{"compound": "La2Ag4Ga3Al", "space_group": "P-4m2", "method": "r²SCAN", "plasma frequency [eV]": 4.88, "rms Fermi velocity [×10⁵ m/s]": 5.74, "resistivity times mean free path [×10⁻¹⁶ Ω m²]": 13.0, "lowest plasma frequency [eV]": 4.44, "highest plasma frequency [eV]": 5.08, "resistivity times mean free path along best axis [×10⁻¹⁶ Ω m²]": 11.6}
{"compound": "CuBeGaSe3", "space_group": "Cm", "method": "r2SCAN with HSE06 band edges", "p type limit above valence band [eV]": -0.22, "n type limit below conduction band [eV]": 0.91}
{"compound": "Ti (10-10) (P6₃/mmc) grown on SrN₆ (001) (Fddd)", "method": "r2SCAN+rVV10", "remark": "this method failed a lab check: work of separation", "work of separation [J/m²]": 3.71}
{"compound": "CaLa2MgFe", "space_group": "P4/mmm", "method": "r²SCAN", "mean Bader basin volume (Ca) [Å³]": 23.2, "mean Bader basin volume (La) [Å³]": 33.9, "mean Bader basin volume (Mg) [Å³]": 19.6, "mean Bader basin volume (Fe) [Å³]": 42.5}
{"compound": "non-crystalline Si₃₈Se₃₃As₂₉", "method": "r2SCAN with HSE06's shift", "remark": "a learned potential made the glass; this method failed a lab check: Tauc gap, between like materials", "calculated Tauc gap [eV]": 1.666}
{"compound": "triclinic ScTi₉N₉", "space_group": "P-1", "method": "PBEsol+DMFT at 600 K, paramagnetic", "mass enhancement by DMFT": 1.18, "electronic heat capacity coefficient γ by DMFT, per formula unit [mJ/(mol K²)]": 22.8, "largest instantaneous local moment along one axis by DMFT [μB]": 1.47, "paramagnet's largest lasting local moment along one axis by DMFT [μB]": 0.11, "paramagnet's gap by DMFT [eV]": 0.0}
{"compound": "C4H6CdO2S4", "space_group": "C2/c", "method": "r2SCAN+rVV10", "nearest neighbours (H–C) [Å]": 1.09, "nearest neighbours (C–O) [Å]": 1.32, "nearest neighbours (C–S) [Å]": 1.69, "nearest neighbours (Cd–S) [Å]": 2.64}
{"compound": "tetragonal Ni₂CuSn", "space_group": "I4/mmm", "system": "biaxial ε∥ = -2%, (001) plane", "method": "r²SCAN", "lowest optical phonon at the zone centre (negative if imaginary) [cm⁻¹]": 143.5}
{"compound": "monoclinic AgTa(PO₄)₂", "space_group": "C2/m", "method": "HSE", "electronic permittivity": 2.86, "refractive index": 1.69, "birefringence": 0.083, "reflectance below the gap": 0.066, "electronic polarisability [Å³ per formula unit]": 16.7}
{"compound": "tetragonal La₄GeSe₃", "space_group": "I4/mmm", "method": "r2SCAN+rVV10", "unscreened plasma energy of free electrons [eV]": 3.80, "least unscreened plasma energy over polarisations [eV]": 3.54, "lowest plasmon [eV]": 11.84, "sunlight absorbed by an opaque piece [%]": 61, "daylight through a 10 nm film [%]": 54, "width of hyperbolic range [eV]": 0.00}
{"compound": "LaOBr/SbI₃ heterobilayer", "method": "r2SCAN+rVV10 with HSE06 band edges", "electron barrier from the lower sheet into the upper [eV]": 1.67}
{"compound": "cubic In₃AlSb₄", "space_group": "P-43m", "system": "In 3d XPS peak, reference: indium, in space group 139", "method": "r²SCAN", "binding energy from the valence band top [eV]": 444.04, "binding energy shift [eV]": 0.14, "initial state part of the shift [eV]": -0.26, "screening part of the shift [eV]": 0.40}